DFT results

At the r²SCAN level, Y3GdS6 (P21/m, no. 11) shows an average volume per atom of 23.4 Å^3/atom.
According to vdW-DF-cx, layered LiVO2 (R-3m) has an average volume per atom of 8.5 Å^3/atom.